Calculated properties

MnY2Ge3 (space group Pmm2, orthorhombic) / r2SCAN / energy above hull: 133 meV/atom / cohesive energy: 4.47 eV/atom / states at Fermi level: 0.47 per eV per atom / unenhanced Sommerfeld coefficient: 6.72 mJ/(mol K²) / density: 5.97 g/cm³
Mg2CeLiGe2 (space group P-3m1, trigonal) / r2SCAN / energy above hull: 0.0 meV/atom / cohesive energy: 3.40 eV/atom / states at Fermi level: 0.05 per eV per atom / unenhanced Sommerfeld coefficient: 0.72 mJ/(mol K²) / density: 4.47 g/cm³
Al3Ti (space group P6_3/mmc, hexagonal) / r2SCAN / energy above hull: 90 meV/atom / cohesive energy: 4.22 eV/atom / states at Fermi level: 0.54 per eV per atom / unenhanced Sommerfeld coefficient: 5.12 mJ/(mol K²) / density: 3.43 g/cm³; vs experiment: Al3Ti (I4/mmm): density = 3.36 g/cm³
Ga2Ir2Sr (space group P4/nmm, tetragonal) / r2SCAN / energy above hull: 46 meV/atom / cohesive energy: 4.97 eV/atom / states at Fermi level: 0.34 per eV per atom / unenhanced Sommerfeld coefficient: 4.00 mJ/(mol K²) / density: 10.68 g/cm³ / formation energy with spin-orbit coupling: -0.606 eV/atom